| Compound | Symmetry | Functional | Largest Al–ligand distance in the first coordination shell [Å] |
|---|---|---|---|
| Ta3Mn3Ir3Al2Tl | Imm2 | r²SCAN | 2.649 |